We ran DFT-r2SCAN on orthorhombic TaAu₂ (Immm, #71) and found that its total magnetic moment is 0.00 μB/formula unit. We ran DFT-r2SCAN on monoclinic Li₆Hg₃Tl (P2₁/m, #11) and found that its total magnetic moment is 0.00 μB/formula unit.